First-principles data

crystal  space group  system  functional  remark  result
Zr2Zn3Si  Pmm2  -  r2SCAN  -  lowest ω_opt(Γ) (< 0 if imaginary) 92.78 cm-1
hexagonal ScCo2  P63/mmc  -  r2SCAN  -  minimum Co–Co interatomic distance 2.41 Å; minimum scandium–cobalt bond distance d_min 2.85 Å
orthorhombic HoVB4  Pbam  -  r2SCAN  -  CIELAB lightness L* 74; a* (CIELAB colour) -1; b* coordinate in CIELAB colour space 1; C* (CIELAB color) 1
trigonal ordered In0.25Al0.75P0.5Sb0.5  P3m1  -  HSE06  without LO-TO splitting  maximum zone-center phonon frequency (no LO-TO splitting) 433 cm-1
BaPd(010) on a PtGe2(101) substrate  -  -  r2SCAN+rVV10  -  work of separation per unit area 1.79 J/m^2; shortest interfacial contact distance 2.58 Å; contact potential difference Φ(BaPd) − Φ(PtGe2) -2.59 eV
Sr2Rh4IrSn3  P-4m2  119Sn Mössbauer spectrum  r2SCAN  -  average isomer shift relative to CaSnO3 or SnO2 1.73 mm/s
AgInS2  Pna21  -  r2SCAN  signs depend on the cell's orientation  ionic contribution to the electro-optic coefficient r33 -2.22 pm/V; ionic contribution to the electro-optic coefficient r23 1.48 pm/V; ionic contribution to the electro-optic coefficient r13 1.33 pm/V; ionic contribution to the electro-optic coefficient r51 1.17 pm/V; ionic contribution to the electro-optic coefficient r42 1.07 pm/V
Hg2Cd2ZnSe5  I-4m2  -  HSE06+SOC  -  S_undoped(600 K) -477 μV K⁻¹; S_undoped(900 K) -321 μV K⁻¹
CaLa2VO6  P21/c  -  HSE06  -  high-frequency dielectric constant 4.49; refr. index 2.12; birefringence magnitude 0.084; normal-incidence reflectivity from ε∞ 0.129; electronic polarizability αe 17.2 Å³ per formula unit
Ag6ZnF8  R-3  -  HSE06  -  high-frequency dielectric constant 3.24; refr. index 1.80; birefringence magnitude 0.048; normal-incidence reflectivity from ε∞ 0.081; electronic polarizability αe 20.9 Å³ per formula unit
Sr3Co4Sn4  I-43m  -  r2SCAN  -  magnitude of CQ(Co) 37.0 MHz; max. NQR freq. (Co) 7.65 MHz; principal component of the electric field gradient at the tin site -17.1 ×10²¹ V/m²; asymmetry parameter of the electric field gradient at Sn 0.00
trigonal TlCrRuO6  P312  -  r2SCAN  -  Cr-projected spin moment magnitude from a calculation with spin-orbit coupling 1.58 Bohr magnetons; Ru-projected spin moment magnitude from a calculation with spin-orbit coupling 1.40 Bohr magnetons
AcBi  Fm-3m  -  r2SCAN  -  density ρ 8.80 g cm⁻³; energy above the convex hull of competing phases -345 meV atom⁻¹; crystal binding energy relative to isolated atoms 4.20 eV/atom; DOS(EF) 0.02 per eV per atom
Sr0.25Ca1.75SiO4  P21/c  random alloy  r2SCAN  -  E_mix 5.4 meV atom⁻¹; alloy interaction parameter 0.173 eV per shared site; density ρ 3.50 g cm⁻³; (V − V_Vegard)/V_Vegard 0.2 %
Sr4ZnGa  P4/mmm  -  r2SCAN+rVV10  -  bulk modulus B0 21 GPa
Sr2V0.75Ti0.25O4  I4/mmm  random alloy  HSE06  -  computed E_gap 2.47 eV